First-principles data

## monoclinic Hf$_3$TiN in #12
r2SCAN meta-GGA results
cell volume V (40 atoms): 699.2 Å³
volume per atom: 17.48 Å³

## tetragonal Hf$_2$SeSH$_4$ in #123
rev-vdW-DF2 results
cell volume V (Z = 2): 294.9 Å³

## orthorhombic MnRhGe in #46
DFT (PBE) results
cell volume V: 531.4 Å³
number of formula units Z: 12
volume per atom: 14.76 Å³

## rhombohedral MgZn$_6$Se$_5$Te$_2$ in #160
r2SCAN meta-GGA results
cell volume V (hexagonal axes): 1047 Å³
number of formula units Z: 3

## orthorhombic CaAuGa in #62
r2SCAN meta-GGA results
cell volume V: 254.4 Å³
number of atoms in the cell: 12

## cubic LiMgPtBi in #216
DFT (PBEsol) results
cell volume V: 290.6 Å³
number of atoms in the cell: 16
volume per atom: 18.16 Å³

## SbAsS3 in P21/c
r2SCAN meta-GGA results
cell volume V: 542.6 Å³
number of atoms in the cell: 20

## cubic WSTe in #216
AM05 results
cell volume V (48 atoms): 1049 Å³

## trigonal Cd$_2$Sc$_2$O$_5$ in #147
r2SCAN meta-GGA results
cell volume V (27 atoms): 336.1 Å³

## triclinic Hg$_6$ZnCdTe$_8$ in #1
Stillinger-Weber (force field) results
cell volume V: 528.4 Å³
number of formula units Z: 1

## Cu8Mg16PtIn7Se32 in P1
r2SCAN+rVV10 results
cell volume V (Z = 1): 1597 Å³

## tetragonal InB$_3$N$_4$ in #115
mBEEF results
cell volume V (8 atoms): 61.98 Å³
volume per atom: 7.748 Å³